First-principles data

With r²SCAN, we obtain for Sc5Zn2Sb in I4/mcm an energy above hull (E_hull) of 15 meV per atom, a cohesive energy (E_coh) of 3.74 eV per atom, a DOS at E_F of 0.70 per eV per atom, an unenhanced Sommerfeld coefficient γ of 13.28 mJ/(mol K²), a density of 4.68 g/cm^3 and a formation energy per atom including spin-orbit coupling of -0.534 eV per atom.
Calculations on BaMgZn2In2 in #164 with r²SCAN yield an energy above hull (E_hull) of 94 meV per atom, a cohesive energy (E_coh) of 2.23 eV per atom, a DOS at E_F of 0.41 per eV per atom, an unenhanced Sommerfeld coefficient γ of 5.76 mJ/(mol K²) and a density of 5.70 g/cm^3.
Calculations on Sc2RhSi2 in #12 with r²SCAN yield an energy above hull (E_hull) of 18 meV per atom, a cohesive energy (E_coh) of 5.61 eV per atom, a DOS at E_F of 0.50 per eV per atom, an unenhanced Sommerfeld coefficient γ of 5.90 mJ/(mol K²) and a density of 4.86 g/cm^3.
Calculations on Zr5Zn4 in #193 with r²SCAN yield an energy above hull (E_hull) of 55 meV per atom, a cohesive energy (E_coh) of 4.05 eV per atom, a DOS at E_F of 0.68 per eV per atom, an unenhanced Sommerfeld coefficient γ of 14.40 mJ/(mol K²) and a density of 6.92 g/cm^3.